First-principles data

MnRuRhSi (F-43m, #216) by r2SCAN meta-GGA -> elastic tensor component C11 384 GPa, elastic tensor component C12 168 GPa, elastic tensor component C44 122 GPa
tetragonal ZnCN2 (110)/cubic Si (111) interface by r2SCAN+rVV10 -> shortest distance across the interface 1.84 Å
(211)-oriented Ta7WGe16 surface (P222, #16) by r2SCAN meta-GGA -> surface energy 1.18 J m-2
CrSeBr (P3m1) by r2SCAN+rVV10 -> mean Cr spin moment together with the spin it induces in its surroundings 3 μ_B